First-principles data

## Al₂GaTa [I4/mmm]
r²SCAN results
mean interband ε″ (800–2500 nm): 11

## SrLa4Bi5 [Immm]
r2SCAN+rVV10 results
mean interband ε″ (800–2500 nm): 12